DFT results

Task: estimate the DFT-r2SCAN result for CaBi2RhO6 [P2_1/c].
Answer: partial DOS of Ca 3d states at EF per eV and Ca atom 0.029, partial DOS of Bi 6s states at EF per eV and Bi atom 0.032, partial DOS of Bi 6p states at EF per eV and Bi atom 0.050, partial DOS of Rh 4d states at EF per eV and Rh atom 1.15 and partial DOS of O 2p states at EF per eV and O atom 0.16

Task: estimate the DFT-r2SCAN result for Ti3MoC4 [R-3m].
Answer: partial DOS of Ti 3d states at EF per eV and Ti atom 0.27, partial DOS of Mo 4d states at EF per eV and Mo atom 0.52 and partial DOS of C 2p states at EF per eV and C atom 0.14

Q: What does DFT-r2SCAN give for La2Ni2Ga [C2/c]?
A: The partial DOS of La 5d states at EF per eV and La atom is 0.71, the partial DOS of La 4f states at EF per eV and La atom is 0.091, the partial DOS of Ni 3d states at EF per eV and Ni atom is 0.46, the partial DOS of Ga 4s states at EF per eV and Ga atom is 0.035 and the partial DOS of Ga 4p states at EF per eV and Ga atom is 0.53.

Q: What does DFT-r2SCAN give for CoPd [Cmmm]?
A: The partial DOS of Co 3d states at EF per eV and Co atom is 1.16 and the partial DOS of Pd 4d states at EF per eV and Pd atom is 0.44.

Task: estimate the r2SCAN+rVV10 result for Th5Sb4As [R-3m].
Answer: partial DOS of Th 6d states at EF per eV and Th atom 0.80, partial DOS of Th 5f states at EF per eV and Th atom 0.43, partial DOS of Sb 5s states at EF per eV and Sb atom 0.006, partial DOS of Sb 5p states at EF per eV and Sb atom 0.10, partial DOS of As 4s states at EF per eV and As atom 0.006 and partial DOS of As 4p states at EF per eV and As atom 0.071

Task: estimate the DFT-r2SCAN result for YTiZn4 [F-43m].
Answer: partial DOS of Y 4d states at EF per eV and Y atom 0.61, partial DOS of Ti 3d states at EF per eV and Ti atom 1.40 and partial DOS of Zn 3d states at EF per eV and Zn atom 0.011

Q: What does DFT-r2SCAN give for Hf2TiB2 [Immm]?
A: The partial DOS of Hf 5d states at EF per eV and Hf atom is 0.45, the partial DOS of Ti 3d states at EF per eV and Ti atom is 0.57 and the partial DOS of B 2p states at EF per eV and B atom is 0.066.

Task: estimate the DFT-r2SCAN result for Ca4GeAs [P4/mmm].
Answer: partial DOS of Ca 3d states at EF per eV and Ca atom 0.53, partial DOS of Ge 4s states at EF per eV and Ge atom 0.010, partial DOS of Ge 4p states at EF per eV and Ge atom 0.072, partial DOS of As 4s states at EF per eV and As atom 0.006 and partial DOS of As 4p states at EF per eV and As atom 0.029

Task: estimate the DFT-r2SCAN result for NdPtSn [Pnma].
Answer: partial DOS of Nd 5d states at EF per eV and Nd atom 0.63, partial DOS of Pt 5d states at EF per eV and Pt atom 0.25, partial DOS of Sn 5s states at EF per eV and Sn atom 0.034 and partial DOS of Sn 5p states at EF per eV and Sn atom 0.46

Q: What does DFT-r2SCAN give for Mg2NbRh2 [Cmmm]?
A: The partial DOS of Nb 4d states at EF per eV and Nb atom is 1.38 and the partial DOS of Rh 4d states at EF per eV and Rh atom is 0.44.

Q: What does DFT-r2SCAN give for BaGa4Ge3 [P4/mmm]?
A: The partial DOS of Ba 5d states at EF per eV and Ba atom is 0.25, the partial DOS of Ga 4s states at EF per eV and Ga atom is 0.081, the partial DOS of Ga 4p states at EF per eV and Ga atom is 0.22, the partial DOS of Ge 4s states at EF per eV and Ge atom is 0.081 and the partial DOS of Ge 4p states at EF per eV and Ge atom is 0.15.

Q: What does DFT-r2SCAN give for EuPtGa [Pnma]?
A: The partial DOS of Eu 5d states at EF per eV and Eu atom is 0.64, the partial DOS of Eu 4f states at EF per eV and Eu atom is 1.00, the partial DOS of Pt 5d states at EF per eV and Pt atom is 0.30, the partial DOS of Ga 4s states at EF per eV and Ga atom is 0.049 and the partial DOS of Ga 4p states at EF per eV and Ga atom is 0.81.

Task: estimate the DFT-r2SCAN result for MoRu3 [Pmmn].
Answer: partial DOS of Mo 4d states at EF per eV and Mo atom 0.65 and partial DOS of Ru 4d states at EF per eV and Ru atom 0.84

Task: estimate the DFT-r2SCAN result for TaMoC [C2/m].
Answer: partial DOS of Ta 5d states at EF per eV and Ta atom 0.41, partial DOS of Mo 4d states at EF per eV and Mo atom 0.61 and partial DOS of C 2p states at EF per eV and C atom 0.062

Task: estimate the DFT-r2SCAN result for LaYZn2In2 [P-3m1].
Answer: partial DOS of La 5d states at EF per eV and La atom 1.32, partial DOS of La 4f states at EF per eV and La atom 0.054, partial DOS of Y 4d states at EF per eV and Y atom 0.99, partial DOS of Zn 3d states at EF per eV and Zn atom 0.016, partial DOS of In 5s states at EF per eV and In atom 0.007 and partial DOS of In 5p states at EF per eV and In atom 0.33

Q: What does DFT-r2SCAN give for Ta5Ru3 [Cmmm]?
A: The partial DOS of Ta 5d states at EF per eV and Ta atom is 0.42 and the partial DOS of Ru 4d states at EF per eV and Ru atom is 0.52.